Calculated properties

At the HSE level, substitutional Al on the Zn site in Cd3ZnO4 (space group Pmn21) (remark: further charges may be stable) shows a (+/0) charge transition level above the VBM of 1.29 eV and a donor ionization energy (+/0) of 0.01 eV.